Simulation summary

At the GGA-PBEsol level, WNa4O5 in I4 shows a unit cell volume (Z = 2) of 251.3 Å³.

According to GGA-PBEsol, LaGeN2F in Cmcm has a cell volume V (Z = 4) of 305.7 Å³.

At the PBE+D3(BJ) level, WMoSe4 in P-3m1 shows a cell volume of 237.6 Å³ and a number of formula units Z of 2.

According to r²SCAN, VTiO3 in R3c has a volume of the conventional unit cell (hexagonal axes, Z = 6) of 306.6 Å³.

At the MACE-MPA-0 (machine-learned potential) level, MnB2 in P6/mmm (remark: not the ground state) shows a volume of the unit cell (Z = 1) of 21.43 Å³.

At the GFN1-xTB (tight binding) level, PtCuNb16 in Cmmm shows a unit cell volume (36 atoms) of 663.1 Å³.

According to r2SCAN+D4, SeBr4 in I-42m has a volume of the conventional unit cell of 352.4 Å³ and a number of formula units Z of 2.

According to r2SCAN+D3(BJ), HgCd2MgTe4 in P-42m has a cell volume (8 atoms) of 274.3 Å³.

At the LAK level, Na2Pt in P63/mmc shows a cell volume V (Z = 2) of 130.0 Å³.

According to r²SCAN, BeLiBN2 in Pc has a unit cell volume of 90.80 Å³ and a number of formula units Z of 2.

At the r²SCAN level, PtSiP in P21/c shows a unit cell volume (12 atoms) of 194.0 Å³.

At the r2SCAN+rVV10 level, Cu2TiSi in P4/mmm shows a unit cell volume (4 atoms) of 51.69 Å³.